## Ag2NiFeF7 in Imma
r2SCAN+U results
net spin moment: 0.27 μB/atom
lab value: saturation moment per atom = 0.191 μB (spontaneous moment, extrapolated to 0 K, magnetisation)

## C18H8B2N4O4 in #2
HSEsol results
calculated smallest valence-to-conduction band gap at the same k-point: 1.437 eV

## Hf3Fe2Cu(110) surface in #123, t_film = 10.9 Å
DFT (r2SCAN) results
specific surface energy: 2.16 J m-2

## Ti3Ru4Ga in #47
DFT (r2SCAN) results
elastic stiffness constant C44: 133 GPa
elastic stiffness constant C55: 100 GPa
elastic stiffness constant C66: 96.4 GPa

## Na3Np3ZrS8 in #166
hybrid DFT (HSE06) results
calculated VBM–CBM gap: 1.02 eV

## Sc2TlInSe4 in #10
DFT (r2SCAN) results
E_form: -1.42 eV atom⁻¹

## RbKH2Cl4 in #97
DFT (r2SCAN) results
electron DOS mass m_de: 0.44 m_e
effective density of states in the conduction band at 300 K: 7.2e+18 per cm³
CB1–CB2 separation: 1.28 eV
effective mass of a hole (m*_h): 1.9 m_e
hole DOS effective mass: 9.5 m_e
hole effective density of states (Nv) at 300 K: 7.4e+20 per cm³

## CuMnGaS3 in #8
DFT (r2SCAN) results
elastic stiffness constant C44: 35.7 GPa
elastic stiffness constant C55: 30.4 GPa
elastic stiffness constant C66: 19.3 GPa
elastic stiffness constant C15: -3.6 GPa
elastic stiffness constant C25: -8.7 GPa
elastic stiffness constant C35: 12.1 GPa

## CeFe2Al3 in #191
r2SCAN+SOC results
remark: doubtful
density of states N(E) averaged over approximately E_F ± 0.4 eV: 1.050 states/eV per atom
largest local magnetic moment (spin contribution): 2.432 Bohr magnetons
largest magnitude of the atomic orbital moment μ_L: 0.159 Bohr magnetons

## Li4PtGaO6 in C2
DFT (r2SCAN) results
μ_0M: 0.11 T
spin polarization at the Fermi level: -95 %

## tetragonal CuAl2(211)/β-KBiS2(10-14)
r2SCAN+rVV10 results
smallest cross-interface atomic separation: 2.31 Å

## VGa in #63, under biaxial strain of +1.5% in the (001) plane, other dimensions fixed
CHGNet 0.3.0 (machine-learned potential) results
wavenumber of the lowest-lying optical phonon at the Brillouin zone centre (negative if imaginary): 63.49 cm-1

## BiAl2Te4 in #126
r2SCAN+rVV10 results
⟨V_Bader⟩(Bi): 32.6 Å3
⟨V_Bader⟩(Al): 8.2 Å3
⟨V_Bader⟩(Te): 45.4 Å3

## wurtzite AlN in P63mc, Be on Al's site next to Ge on Al's site
hybrid DFT (HSE06) results
E(+1/0) - E_VBM: 0.46 eV
E_CBM - E(+1/0): 5.14 eV
E(0/-2) - E_VBM: 5.19 eV
E_CBM - E(0/-2): 0.40 eV

## NiTe2 in #205
DFT (r2SCAN) results
one-dimensional r.m.s. amplitude of vibration of nickel atoms at 0 K: 0.046 Å
one-dimensional r.m.s. amplitude of vibration of tellurium atoms at 0 K: 0.037 Å

## LiNb2Pd in #129
DFT (r2SCAN) results
E_form: -0.20 eV atom⁻¹

## Li3Y3PaS8 in #166
DFT (r2SCAN) results
electric field gradient (EFG) V_zz at lithium nuclei: 0.025 ×10²¹ V/m²
EFG asymmetry (Li): 0.21
absolute value of eQV_zz/h at the lithium nucleus: 0.024 MHz
max. NQR freq. (Li): 0.012 MHz
electric field gradient (EFG) V_zz at yttrium nuclei: 1.93 ×10²¹ V/m²
EFG asymmetry (Y): 0.29

## Sr2Ni6B in Fm-3m
DFT (r2SCAN) results
minimum Ni–B interatomic distance: 2.06 Å
minimum Sr–Ni interatomic distance: 2.81 Å

## MnxFe1−xSiO3 (x = 0.25) in #14, randomly substituted solid solution
r2SCAN+U results
mean absolute spin magnetic moment within Fe atomic spheres: 3.43 Bohr magnetons
mean absolute spin magnetic moment within Mn atomic spheres: 4.18 Bohr magnetons

## HfZrSn(100) surface in #129, t_film = 10.2 Å
DFT-PBEsol results
workfunction: 3.97 eV

## Ba4SeS5 in Cm
r2SCAN+D3(BJ)-ATM results
static dielectric constant ε_0: 17.2

## Sr2CoZnO2S2 in #156
TPSS results
largest local magnetic moment (spin contribution): 2.208 Bohr magnetons

## PaHTeS in #160
r2SCAN+rVV10 results
number of electrons in occupied 6d states per Pa atom: 2.9
number of electrons in occupied 5f states per Pa atom: 1.6
centroid of the occupied Pa 5f PDOS (E_VBM = 0): -1.35 eV
number of electrons in occupied 1s states per H atom: 1.0
centroid of the occupied H 1s PDOS (E_VBM = 0): -3.87 eV
number of electrons in occupied 5s states per Te atom: 1.7

## V5CrFe2 in #139
DFT (r2SCAN) results
unscreened plasma frequency: 4.58 eV
rms electron group velocity at E_F: 4.57 ×10⁵ m/s
ρ·λ: 11.3 ×10⁻¹⁶ Ω m²
plasma frequency along the direction where it is lowest: 4.37 eV
maximum plasma energy ħω_p: 4.68 eV
ρλ product along the best axis: 10.8 ×10⁻¹⁶ Ω m²